- InIr (1 1 $\bar{1}$) (space group C2/m): r²SCAN electron work function 4.46 eV
- RhScSi$_2$ (space group Pnma), free carriers (electrons): HSE06+SOC thermopower at 900 K for a doping level of 1e+18 cm⁻³ 6 μV/K, thermopower at 900 K for a doping level of 1e+19 cm⁻³ 6 μV/K, thermopower at 900 K for a doping level of 1e+20 cm⁻³ 6 μV/K, thermopower at 900 K for a doping level of 1e+21 cm⁻³ 4 μV/K